Computed values

- rhombohedral LaPd₄In₂Ga in R-3m: DFT-r2SCAN E_form -0.69 eV per atom
- rhombohedral Sn₂AsP in R3m: r2SCAN+rVV10 convex hull distance ΔE_hull 96 meV atom⁻¹, cohesive energy (E_coh) 3.37 eV per atom, mass density 4.51 g/cc, formation energy E_f calculated with spin–orbit coupling (SOC) 0.021 eV per atom
- In0.378Al0.622Sb in F-43m, random alloy: r2SCAN+rVV10 volume 31.1 A^3/atom
- SrGeOSe2 in P212121: DFT-r2SCAN (remark: without LO-TO splitting) ω_max(Γ) 786 cm-1
- RbPbScF6 in Imma: r2SCAN shifted to the HSE06 gap with spin–orbit coupling refractive index along the a axis at 589 nm 1.57, refractive index along the b axis at 589 nm 1.62, n (E ∥ c, λ = 589 nm) 1.60
- W₅₅Mo₄₀N₅ glass: DFT-r2SCAN (remark: a learned potential made the glass; some cells are partly ordered) constant-volume specific heat (harmonic approximation, 100 K) 0.117 kJ/(kg K), constant-volume specific heat (harmonic approximation, 150 K) 0.143 kJ/(kg K), constant-volume specific heat (harmonic approximation, 200 K) 0.155 kJ/(kg K), constant-volume specific heat (harmonic approximation, 250 K) 0.162 kJ/(kg K), constant-volume specific heat (harmonic approximation, 300 K) 0.166 kJ/(kg K), constant-volume specific heat (harmonic approximation, 400 K) 0.170 kJ/(kg K)
- monoclinic La₈Au₂C in C2/m: DFT-r2SCAN C11 40.4 GPa, C12 13.0 GPa, C13 21.2 GPa, C22 62.6 GPa, C23 23.2 GPa, C33 45.8 GPa
- tetragonal Rb₅AgPoO₂ in P4/mmm: r2SCAN+rVV10 electron effective mass for density of states calculations 0.81 mₑ, conduction band effective density of states N_c at 300 K 1.8e+19 per cm³, energy separation to the next conduction band 1.49 eV, effective hole mass 2.7 mₑ, m_h* (DOS) 6.7 mₑ, hole effective density of states (Nv) at 300 K 4.3e+20 per cm³
- monoclinic FeRh₆Al₃ in P2₁/m, (10-2) surface: RPBE O adsorption energy (RPBE) -0.23 eV, energy of adsorption of CO (GGA-RPBE) -1.66 eV, difference in adsorption energy (O minus CO) calculated with the RPBE functional 1.43 eV
- tetragonal GdYV₂O₈ in I-4m2: DFT-r2SCAN V–O nearest-neighbor distance 1.71 Å, Y–O nearest-neighbor distance 2.32 Å, Gd–O nearest-neighbor distance 2.33 Å
- tetragonal BaPt₂As in I-42d: r2SCAN+rVV10 bulk modulus K 81 GPa
- monoclinic MgPbBr₄ in P2/m, atomically thin sheet, layer count 1: r2SCAN+D3(BJ) cleaving energy 0.18 J/m2
- triclinic LiCrBO₃ in P-1: r2SCAN+U m_h* along a 2.0 mₑ, effective hole mass 19° away from the [01−1] direction 25 mₑ
- orthorhombic Ba₃Ag₂Zn₂ in Immm: DFT-r2SCAN ħω_p 3.25 eV, square root of the mean-square Fermi velocity 4.03 ×10⁵ m/s, interconnect figure of merit ρλ 21.1 ×10⁻¹⁶ Ω m², minimum plasma frequency 2.80 eV, largest principal plasma frequency 3.91 eV, ρλ along the most favorable axis 15.8 ×10⁻¹⁶ Ω m²
- rhombohedral La₂AgAl₆Si₄ in R-3m: DFT-r2SCAN real permittivity ε′ at 633 nm 7.0, imaginary permittivity ε″ at 633 nm 19
- Pd2Br5Cl in Amm2: r2SCAN+rVV10 volume 26.4 A^3/atom
- orthorhombic K₃LiSi₄ in Pnma: DFT-r2SCAN bulk modulus K 20 GPa
- monoclinic K₂PdHg₂Cl₈ in C2/m: DFT-PBEsol static dielectric constant κ 10.1
- BaMo6Te3S3 in P-6: r2SCAN+rVV10 Ba 5p electron count per atom (filled states) 6.0, mean energy of the filled barium 5p states measured from the Fermi level -14.35 eV, Mo 4d electron count per atom (filled states) 5.2, mean energy of the filled molybdenum 4d states measured from the Fermi level -3.19 eV, Te 5s electron count per atom (filled states) 1.8, mean energy of the filled tellurium 5s states measured from the Fermi level -12.01 eV
- orthorhombic TiGa₂Sn₂ in Immm: DFT-r2SCAN mass density 6.46 g/cc, energy relative to the most stable decomposition products 215 meV atom⁻¹, cohesive energy (E_coh) 3.45 eV per atom, N(E_F) 0.46 per eV per atom
- Si₀.₄₄Ta₀.₄La₀.₁₆O₁.₈₄₆N₀.₁₈₃ glass: a learned potential ρ 5.128 g/cc, atomic density 67.258 atoms/nm³, average cation coordination number 5.088
- Co6NiPt in C2/m: DFT-r2SCAN C44 157 GPa, C55 84.6 GPa, C66 141 GPa, C15 -36.5 GPa, C25 -3.8 GPa, C35 51.9 GPa
- NbW2CoAl2 in Pmma: DFT-PBEsol DOS near E_F (about ±0.4 eV) 0.815 states/eV per atom, G_Hill 46.90 GPa, aggregate Young's modulus Y (VRH) 130.8 GPa, Hill-averaged Poisson ratio 0.394, longitudinal acoustic velocity (polycrystalline average) 4.955 km/s, polycrystalline transverse sound velocity 2.072 km/s
- hexagonal SrPdAs in P6₃/mmc: DFT-r2SCAN C11 141 GPa, C12 83.5 GPa, C13 34.3 GPa, C33 90.7 GPa, C44 28.0 GPa